When Al<sub>4</sub>CS<sub>4</sub> (Cmc2<sub>1</sub>) is calculated with MACE-MPA-0 (machine-learned potential), the volume of the conventional unit cell is 718.8 Å³, the number of formula units Z is 4 and the volume per atom is 19.97 Å³.

We ran r2SCAN+D3(BJ) on C<sub>5</sub>H<sub>13</sub>Cl<sub>3</sub>N<sub>2</sub>Zn (P2<sub>1</sub>) (remark: doubtful: the cell isn't fully relaxed) and found that its unit cell volume is 512.3 Å³ and its number of atoms in the cell is 48.

When BaTaNO2 (Imma) is calculated with SevenNet-0 (machine-learned potential), the unit cell volume is 283.9 Å³ and the number of formula units Z is 4.

When NbAuGa (P-6m2) is calculated with AM05, the volume of the unit cell (3 atoms) is 49.32 Å³ and the volume per atom is 16.44 Å³.

We ran WC on MgTe (magnesium telluride) (P6<sub>3</sub>mc) and found that its unit cell volume is 272.0 Å³ and its number of atoms in the cell is 8.

We ran PET-MAD-S 1.6 (machine-learned potential) on AgAsSe (Pnma) and found that its unit cell volume (12 atoms) is 308.8 Å³ and its volume per atom is 25.73 Å³.

We ran TM on inverse perovskite InSc<sub>3</sub>N and found that its volume of the unit cell is 88.06 Å³ and its number of atoms in the cell is 5.

When Ti<sub>4</sub>Ce<sub>3</sub>SrO<sub>12</sub> (Pm) is calculated with r2SCAN+U, the cell volume (Z = 1) is 245.8 Å³.

We ran PBEsol on MgCoN (P42/mmc) and found that its cell volume V is 68.88 Å³, its number of atoms in the cell is 6 and its volume per atom is 11.48 Å³.

When TiWPb<sub>2</sub>O<sub>6</sub> (C2/m) is calculated with TM, the unit cell volume (Z = 2) is 253.1 Å³.

When GaAgSO (C2) is calculated with PBEsol (remark: doubtful: a label or description may not fit the structure that was computed), the cell volume V is 267.5 Å³ and the number of formula units Z is 4.

We ran r2SCAN on Pb<sub>3</sub>Si<sub>2</sub>B<sub>6</sub>O<sub>16</sub> (P-1) and found that its unit-cell volume is 294.6 Å³ and its number of atoms in the cell is 27.

We ran r2SCAN on CaH<sub>2</sub> (calcium hydride) (Fm-3m) and found that its cell volume (Z = 4) is 159.3 Å³.

We ran PBEsol on CoIn2 (I4/mcm) and found that its cell volume V (Z = 4) is 219.1 Å³.

We ran r2SCAN+rVV10 on chalcopyrite ZnSnAs2 (I-42d) and found that its unit cell volume is 399.7 Å³ and its number of formula units Z is 4.

When CoCu2 (Fm-3m) is calculated with MACE-MPA-0 (machine-learned potential), the cell volume V is 175.4 Å³ and the number of formula units Z is 4.

When B2 MnNi is calculated with PBEsol, the volume of the conventional unit cell is 23.61 Å³ and the number of formula units Z is 1.

We ran OFR2 on SnInCu<sub>2</sub>Sb<sub>2</sub> (R3m) (remark: doubtful: it relaxed to a cell whose proportions differ from the given one's by over 8%) and found that its unit-cell volume (hexagonal axes, Z = 3) is 402.1 Å³.

We ran MEAM (force field) on CoV<sub>11</sub> (Immm) and found that its unit-cell volume (24 atoms) is 323.5 Å³.

When PdMn<sub>2</sub>Hf<sub>3</sub> (P4/mmm) is calculated with r2SCAN-L, the cell volume is 98.80 Å³ and the number of atoms in the cell is 6.

We ran r2SCAN+rVV10 on C<sub>16</sub>H<sub>15</sub>NO<sub>5</sub>S (P-1) and found that its volume of the unit cell (76 atoms) is 734.9 Å³ and its volume per atom is 9.670 Å³.

When ordered Sc<sub>0.5</sub>Al<sub>0.5</sub>N (Pmc2<sub>1</sub>) is calculated with r2SCAN (remark: doubtful: it relaxed to a cell whose proportions differ from the given one's by over 8%), the cell volume is 97.44 Å³ and the number of atoms in the cell is 8.

When MoAl<sub>2</sub>La<sub>3</sub>O<sub>9</sub> (P-3m1) is calculated with r2SCAN+U, the volume of the unit cell (Z = 1) is 175.1 Å³.

We ran r2SCAN on KCN (potassium cyanide) (Pnma) and found that its conventional cell volume (Z = 4) is 472.5 Å³.

We ran SG4 on AlAuS<sub>2</sub> (I4/mcm) and found that its unit-cell volume (16 atoms) is 295.5 Å³.

We ran r2SCAN+D4 on spinel zinc indate (Fd-3m) and found that its volume of the conventional unit cell (Z = 8) is 705.8 Å³.

We ran r2SCAN on Ba4MgCd3 (Im-3m) and found that its unit-cell volume is 621.4 Å³, its number of formula units Z is 2 and its volume per atom is 38.84 Å³.

We ran PBEsol on ScCuS2 (P-421m) and found that its unit cell volume is 136.5 Å³, its number of atoms in the cell is 8 and its volume per atom is 17.06 Å³.

We ran PBEsol on Ag<sub>5</sub>Pt<sub>3</sub> (Cmmm) and found that its unit cell volume is 254.4 Å³ and its number of formula units Z is 2.

We ran PBE on Pd<sub>2</sub>Ge (P6<sub>3</sub>/mmc) and found that its unit-cell volume (Z = 2) is 91.95 Å³ and its volume per atom is 15.32 Å³.

We ran r2SCAN on Ga<sub>4</sub>Si (P3m1) and found that its cell volume is 108.0 Å³ and its number of atoms in the cell is 5.

We ran PBEsol on ReMo2Mn (F-43m) (remark: not the ground state) and found that its unit-cell volume (16 atoms) is 227.6 Å³.